Ag4SiGeTe6 (Cm, No. 8)
functional: SevenNet-l3i5 (machine-learned potential)
G_VRH: 9.67 GPa
Young's modulus (Voigt–Reuss–Hill average): 26.64 GPa
largest normal-mode wavenumber at the simulation cell's Brillouin-zone center: 355.1 cm-1
enthalpy of mixing ΔH_mix from the Imm2 end members Ag2GeTe3 and Ag2SiTe3: -6.286 meV atom⁻¹
νH: 0.377
polycrystalline P-wave velocity: 2.947 km s⁻¹